hexagonal B4 Cr1 Mn1 (#191)
functional: GGA-PBEsol
volume of the conventional unit cell: 88.38 Å³
number of atoms in the cell: 12

Hf2Ti2VN5 (R3m)
functional: DFT-LDA
volume of the conventional unit cell (hexagonal axes, 30 atoms): 294.3 Å³

Nb2ZnAl3 (R-3m)
functional: HSE
volume of the conventional unit cell (hexagonal axes, 18 atoms): 276.9 Å³

tetragonal Pd2 Sn2 Sr1 (#139)
functional: rev-vdW-DF2
volume of the conventional unit cell: 248.3 Å³
number of atoms in the cell: 10

orthorhombic ordered Ba0.625Sr0.125Ca0.25 (#63)
functional: r²SCAN
volume of the conventional unit cell: 1935 Å³
number of atoms in the cell: 32

InGaB2Sb4 (Amm2)
functional: r²SCAN
volume of the conventional unit cell: 393.3 Å³
number of formula units Z: 2
volume per atom: 24.58 Å³

tetragonal Hf5 Se4 (#87)
functional: PET-MAD-S 1.6 (machine-learned potential)
volume of the conventional unit cell (18 atoms): 381.3 Å³

monoclinic Cd1 Cu1 F7 Ra1 (#14)
functional: r2SCAN+U
volume of the conventional unit cell: 573.2 Å³
number of formula units Z: 4

tetragonal Ag1 Ga3 Sr1 (#107)
functional: r²SCAN
volume of the conventional unit cell: 213.2 Å³
number of formula units Z: 2
volume per atom: 21.32 Å³

Mn5Fe2H13 (P-31c)
functional: r²SCAN
volume of the conventional unit cell: 297.2 Å³
number of atoms in the cell: 40
volume per atom: 7.430 Å³

monoclinic F6 K1 Lu1 Rb2 (#14)
functional: r²SCAN
volume of the conventional unit cell (20 atoms): 387.0 Å³

rhombohedral ordered AlAs0.5Sb0.5 (#160)
functional: PET-MAD-S 1.6 (machine-learned potential)
volume of the conventional unit cell (hexagonal axes): 313.9 Å³
number of atoms in the cell: 12
volume per atom: 26.16 Å³

orthorhombic Gd1 In1 Pd2 (#71)
functional: HISS
volume of the conventional unit cell (Z = 2): 158.1 Å³

orthorhombic Os1 P1 Zr1 (#62)
functional: OFR2
volume of the conventional unit cell: 183.0 Å³
number of formula units Z: 4
volume per atom: 15.25 Å³

CdPbSb2 (I-42d)
functional: r²SCAN
volume of the conventional unit cell (Z = 4): 585.9 Å³

triclinic C2 O4 Rb1 S2 Sc1 (#2)
functional: GGA-PBEsol
volume of the conventional unit cell (10 atoms): 179.2 Å³
volume per atom: 17.92 Å³

Na2GeIr2S6 (C2/m)
functional: r²SCAN
volume of the conventional unit cell: 430.5 Å³
number of atoms in the cell: 22

tetragonal Lu1 N1 O1 V1 (#123)
functional: GGA-PBEsol
volume of the conventional unit cell: 45.06 Å³
number of formula units Z: 1

BaSr3Cu4Sb4 (C2/m)
functional: BLYP
volume of the conventional unit cell: 698.0 Å³
number of formula units Z: 2

monoclinic Ag2 Cs3 K1 Sb2 (#6)
functional: r²SCAN
volume of the conventional unit cell: 324.6 Å³
number of formula units Z: 1
volume per atom: 40.57 Å³

Cr3Co3Ir2 (P-6m2)
functional: r²SCAN
volume of the conventional unit cell (Z = 1): 92.35 Å³

monoclinic dititanium trisulfide (Ti2S3) (#12)
functional: r²SCAN
volume of the conventional unit cell (Z = 4): 348.6 Å³
volume per atom: 17.43 Å³

Cd3PtGa3Ge2 (P-62m)
functional: PET-MAD-S 1.6 (machine-learned potential)
volume of the conventional unit cell: 169.8 Å³
number of atoms in the cell: 9

monoclinic Cs2 Se3 Sn1 Te1 Zn1 (#8)
functional: r²SCAN
volume of the conventional unit cell (Z = 2): 551.6 Å³
volume per atom: 34.48 Å³

MnN (Fm-3m)
functional: GGA-PBEsol
volume of the conventional unit cell: 66.63 Å³
number of atoms in the cell: 8

rhombohedral K1 Sc1 Te2 (#166)
functional: r2SCAN+rVV10
volume of the conventional unit cell (hexagonal axes): 383.4 Å³
number of formula units Z: 3

orthorhombic cadmium diphosphide (CdP2) (#33)
functional: r2SCAN+D3(BJ)
volume of the conventional unit cell (12 atoms): 275.7 Å³

Sn5GeSi2C2 (Cm)
functional: GGA-PBEsol
volume of the conventional unit cell: 442.7 Å³
number of atoms in the cell: 20

BaMgAl3 (I-4m2)
functional: PET-OMAD-S (machine-learned potential)
volume of the conventional unit cell (Z = 2): 244.6 Å³
volume per atom: 24.46 Å³

rhombohedral H1 O1 Sc1 (#166)
functional: HSE
volume of the conventional unit cell (hexagonal axes): 180.5 Å³
number of formula units Z: 6

cubic Ga3 Ho1 Ru1 (#221)
functional: r2SCAN+rVV10
volume of the conventional unit cell: 254.2 Å³
number of atoms in the cell: 15

tetragonal Cu2 In1 Mg3 (#123)
functional: TM
volume of the conventional unit cell (6 atoms): 103.2 Å³
volume per atom: 17.20 Å³